Simulation summary

## Nb5MoC3N3 (space group P3m1)
DFT-HSE06 results
computed energy band gap: 0.00 eV